Computed values

Crystal; Space group; System; Theory; Result
PbVO(PO4); P-1; -; r2SCAN+U; net spin moment 0.0 μB/atom
Au8Ga; I4/mmm; -; DFT-r2SCAN; volume 17 A^3/atom
intermetallic Mg₆Pd₂Au; P3̄m1; -; DFT-r2SCAN; "interband ε2 at 3 eV 6.8; interband ε2 at 5 eV 2.9"
intermetallic Mg₅Au₄Bi; P4/mmm; -; DFT-r2SCAN; "optical absorption per unit volume of a small spherical particle in water between 400 and 700 nm 10 μm²/μm³; optical absorption per unit volume of a small spherical particle in water between 700 and 1350 nm 1.7 μm²/μm³"
ZrSi2-type HfGe₂; -; +1.5% [100] uniaxial strain; DFT-r2SCAN; "longest Hf bond length in the first coordination shell 3.135 Å; average Poisson strain -0.438 %"
TiNiP (titanium nickel phosphide); P6̄2m; -; DFT-r2SCAN; "CIELAB lightness 74; a* value 1; CIE b* -4; CIE 1976 a,b chroma 4"
In₀.₆₈₇₅Ga₀.₃₁₂₅As/In₀.₂₅Al₀.₇₅As heterostructure, strained to InP (001); -; -; HSE06 + spin-orbit coupling; "band offset CBM(second layer) − CBM(first layer) 0.915 eV; band offset VBM(first layer) − VBM(second layer) 0.361 eV; calculated energy gap of the first layer 0.477 eV; calculated energy gap of the second layer 1.75 eV"
CsRbSn₂O₃ (cesium rubidium tin oxide); C2; -; DFT-r2SCAN; "minimum optical phonon frequency ω_min at the Γ point (imaginary modes negative) 61.48 cm^-1; orientationally averaged electronic relative permittivity εr,∞ 4.180; isotropically averaged refractive index n(λ → ∞) 2.044"